Q: What does r2SCAN+rVV10 give for Bi2Y6Sb3Te (space group C2/m)?
A: The Te 5p partial density of states at the Fermi level per eV per Te atom is 0.044.

Task: estimate the r2SCAN meta-GGA result for PdPtGe2 (space group Pmn21).
Answer: Pd 4d partial density of states at the Fermi level per eV per Pd atom 0.19, Pt 5d partial density of states at the Fermi level per eV per Pt atom 0.20, Ge 4s partial density of states at the Fermi level per eV per Ge atom 0.081 and Ge 4p partial density of states at the Fermi level per eV per Ge atom 0.21

Q: What does r2SCAN meta-GGA give for Al4ZnSc5 (space group P4/mmm)?
A: The Sc 3d partial density of states at the Fermi level per eV per Sc atom is 0.68, the Zn 3d partial density of states at the Fermi level per eV per Zn atom is 0.019 and the Al 3p partial density of states at the Fermi level per eV per Al atom is 0.13.

Task: estimate the r2SCAN meta-GGA result for SnAu2Pd3 (space group Cmmm).
Answer: Pd 4d partial density of states at the Fermi level per eV per Pd atom 0.24, Au 5d partial density of states at the Fermi level per eV per Au atom 0.091, Sn 5s partial density of states at the Fermi level per eV per Sn atom 0.093 and Sn 5p partial density of states at the Fermi level per eV per Sn atom 0.37

Q: What does r2SCAN meta-GGA give for GaPtHf (space group P-62c)?
A: The Hf 5d partial density of states at the Fermi level per eV per Hf atom is 0.55, the Pt 5d partial density of states at the Fermi level per eV per Pt atom is 0.15, the Ga 4s partial density of states at the Fermi level per eV per Ga atom is 0.018 and the Ga 4p partial density of states at the Fermi level per eV per Ga atom is 0.18.

Task: estimate the r2SCAN meta-GGA result for Zr4Fe2Al5 (space group P2/m).
Answer: Zr 4d partial density of states at the Fermi level per eV per Zr atom 0.67, Fe 3d partial density of states at the Fermi level per eV per Fe atom 0.50 and Al 3p partial density of states at the Fermi level per eV per Al atom 0.25

Task: estimate the r2SCAN meta-GGA result for PdAgAu2Sn6 (space group P21/c).
Answer: Pd 4d partial density of states at the Fermi level per eV per Pd atom 0.19, Ag 4d partial density of states at the Fermi level per eV per Ag atom 0.064, Au 5d partial density of states at the Fermi level per eV per Au atom 0.087, Sn 5s partial density of states at the Fermi level per eV per Sn atom 0.076 and Sn 5p partial density of states at the Fermi level per eV per Sn atom 0.44

Task: estimate the r2SCAN meta-GGA result for Pt2LaBa (space group R-3m).
Answer: Ba 5d partial density of states at the Fermi level per eV per Ba atom 0.54, La 5d partial density of states at the Fermi level per eV per La atom 0.69, La 4f partial density of states at the Fermi level per eV per La atom 0.065 and Pt 5d partial density of states at the Fermi level per eV per Pt atom 0.061

Task: estimate the r2SCAN meta-GGA result for MgRuP (space group P4/nmm).
Answer: Ru 4d partial density of states at the Fermi level per eV per Ru atom 0.64 and P 3p partial density of states at the Fermi level per eV per P atom 0.32

Task: estimate the r2SCAN meta-GGA result for Ru2FrO8 (space group R-3m).
Answer: Ru 4d partial density of states at the Fermi level per eV per Ru atom 1.32 and O 2p partial density of states at the Fermi level per eV per O atom 0.55

Q: What does r2SCAN meta-GGA give for SnNi5Y12 (space group Immm)?
A: The Y 4d partial density of states at the Fermi level per eV per Y atom is 0.90, the Ni 3d partial density of states at the Fermi level per eV per Ni atom is 0.38, the Sn 5s partial density of states at the Fermi level per eV per Sn atom is 0.012 and the Sn 5p partial density of states at the Fermi level per eV per Sn atom is 0.34.

Task: estimate the r2SCAN+rVV10 result for Bi5MnNd3 (space group P63/mcm).
Answer: Nd 5d partial density of states at the Fermi level per eV per Nd atom 0.32, Mn 3d partial density of states at the Fermi level per eV per Mn atom 0.19, Bi 6s partial density of states at the Fermi level per eV per Bi atom 0.014 and Bi 6p partial density of states at the Fermi level per eV per Bi atom 0.39

Task: estimate the r2SCAN meta-GGA result for Y12Ni6Ag (space group Im-3).
Answer: Y 4d partial density of states at the Fermi level per eV per Y atom 0.96, Ni 3d partial density of states at the Fermi level per eV per Ni atom 0.42 and Ag 4d partial density of states at the Fermi level per eV per Ag atom 0.018

Q: What does r2SCAN meta-GGA give for Zn4MgSc (space group P6/mmm)?
A: The Sc 3d partial density of states at the Fermi level per eV per Sc atom is 1.26 and the Zn 3d partial density of states at the Fermi level per eV per Zn atom is 0.009.

Task: estimate the r2SCAN+rVV10 result for C16H8Cl3Cu2N4S4Se4 (space group P-1).
Answer: Cl 3p partial density of states at the Fermi level per eV per Cl atom 0.23

Q: What does r2SCAN meta-GGA give for Sn2GaInAu4 (space group Imma)?
A: The Au 5d partial density of states at the Fermi level per eV per Au atom is 0.088, the In 5s partial density of states at the Fermi level per eV per In atom is 0.14, the In 5p partial density of states at the Fermi level per eV per In atom is 0.43, the Ga 4s partial density of states at the Fermi level per eV per Ga atom is 0.10, the Ga 4p partial density of states at the Fermi level per eV per Ga atom is 0.56 and the Sn 5s partial density of states at the Fermi level per eV per Sn atom is 0.096.

Task: estimate the r2SCAN meta-GGA result for In2ScY3 (space group Cmmm).
Answer: Y 4d partial density of states at the Fermi level per eV per Y atom 0.66, Sc 3d partial density of states at the Fermi level per eV per Sc atom 1.41, In 5s partial density of states at the Fermi level per eV per In atom 0.017 and In 5p partial density of states at the Fermi level per eV per In atom 0.35

Task: estimate the r2SCAN meta-GGA result for Zr4ON (space group C2/c).
Answer: Zr 4d partial density of states at the Fermi level per eV per Zr atom 0.82, O 2p partial density of states at the Fermi level per eV per O atom 0.10 and N 2p partial density of states at the Fermi level per eV per N atom 0.16

Q: What does r2SCAN meta-GGA give for Au14GeSb (space group Amm2)?
A: The Au 5d partial density of states at the Fermi level per eV per Au atom is 0.072, the Ge 4s partial density of states at the Fermi level per eV per Ge atom is 0.064, the Ge 4p partial density of states at the Fermi level per eV per Ge atom is 0.35, the Sb 5s partial density of states at the Fermi level per eV per Sb atom is 0.044 and the Sb 5p partial density of states at the Fermi level per eV per Sb atom is 0.40.

Q: What does r2SCAN meta-GGA give for SnRuCa (space group P4/nmm)?
A: The Ca 3d partial density of states at the Fermi level per eV per Ca atom is 0.12, the Ru 4d partial density of states at the Fermi level per eV per Ru atom is 0.42, the Sn 5s partial density of states at the Fermi level per eV per Sn atom is 0.019 and the Sn 5p partial density of states at the Fermi level per eV per Sn atom is 0.27.

Task: estimate the r2SCAN meta-GGA result for Pd2RhLa3 (space group Cmmm).
Answer: La 5d partial density of states at the Fermi level per eV per La atom 0.65, La 4f partial density of states at the Fermi level per eV per La atom 0.072, Rh 4d partial density of states at the Fermi level per eV per Rh atom 0.24 and Pd 4d partial density of states at the Fermi level per eV per Pd atom 0.13

Task: estimate the r2SCAN meta-GGA result for Mg2CuGa2 (space group C2/m).
Answer: Cu 3d partial density of states at the Fermi level per eV per Cu atom 0.093, Ga 4s partial density of states at the Fermi level per eV per Ga atom 0.061 and Ga 4p partial density of states at the Fermi level per eV per Ga atom 0.55

Q: What does r2SCAN meta-GGA give for Sn2NiSc3 (space group Pnma)?
A: The Sc 3d partial density of states at the Fermi level per eV per Sc atom is 0.57, the Ni 3d partial density of states at the Fermi level per eV per Ni atom is 0.27, the Sn 5s partial density of states at the Fermi level per eV per Sn atom is 0.005 and the Sn 5p partial density of states at the Fermi level per eV per Sn atom is 0.094.

Q: What does r2SCAN meta-GGA give for Ir3Co (space group Pmmm)?
A: The Co 3d partial density of states at the Fermi level per eV per Co atom is 0.89 and the Ir 5d partial density of states at the Fermi level per eV per Ir atom is 0.72.

Task: estimate the r2SCAN meta-GGA result for AlGa2Y6 (space group P-62m).
Answer: Y 4d partial density of states at the Fermi level per eV per Y atom 0.64, Ga 4s partial density of states at the Fermi level per eV per Ga atom 0.008, Ga 4p partial density of states at the Fermi level per eV per Ga atom 0.39 and Al 3p partial density of states at the Fermi level per eV per Al atom 0.19

Q: What does r2SCAN meta-GGA give for Sn2Au (space group Pnnm)?
A: The Au 5d partial density of states at the Fermi level per eV per Au atom is 0.044, the Sn 5s partial density of states at the Fermi level per eV per Sn atom is 0.044 and the Sn 5p partial density of states at the Fermi level per eV per Sn atom is 0.37.

Task: estimate the r2SCAN meta-GGA result for AlRu5Mg2B2 (space group P4/mbm).
Answer: Ru 4d partial density of states at the Fermi level per eV per Ru atom 1.19, Al 3p partial density of states at the Fermi level per eV per Al atom 0.24 and B 2p partial density of states at the Fermi level per eV per B atom 0.16

Task: estimate the r2SCAN meta-GGA result for Mn5MoTi4 (space group P4/mmm).
Answer: Ti 3d partial density of states at the Fermi level per eV per Ti atom 0.41, Mo 4d partial density of states at the Fermi level per eV per Mo atom 0.17 and Mn 3d partial density of states at the Fermi level per eV per Mn atom 0.60

Task: estimate the r2SCAN meta-GGA result for Zn7Cu4La3 (space group C2/m).
Answer: La 5d partial density of states at the Fermi level per eV per La atom 1.08, La 4f partial density of states at the Fermi level per eV per La atom 0.11, Cu 3d partial density of states at the Fermi level per eV per Cu atom 0.085 and Zn 3d partial density of states at the Fermi level per eV per Zn atom 0.008

Task: estimate the r2SCAN meta-GGA result for Cu3BaSe3 (space group Pm-3n).
Answer: Ba 5d partial density of states at the Fermi level per eV per Ba atom 0.014, Cu 3d partial density of states at the Fermi level per eV per Cu atom 0.20 and Se 4p partial density of states at the Fermi level per eV per Se atom 0.33

Task: estimate the r2SCAN meta-GGA result for YInGaSn (space group Pmmm).
Answer: Y 4d partial density of states at the Fermi level per eV per Y atom 0.46, In 5s partial density of states at the Fermi level per eV per In atom 0.069, In 5p partial density of states at the Fermi level per eV per In atom 0.26, Ga 4s partial density of states at the Fermi level per eV per Ga atom 0.10, Ga 4p partial density of states at the Fermi level per eV per Ga atom 0.24 and Sn 5s partial density of states at the Fermi level per eV per Sn atom 0.066

Q: What does r2SCAN meta-GGA give for ZnSc2N (space group Cmcm)?
A: The Sc 3d partial density of states at the Fermi level per eV per Sc atom is 0.71, the Zn 3d partial density of states at the Fermi level per eV per Zn atom is 0.010 and the N 2p partial density of states at the Fermi level per eV per N atom is 0.036.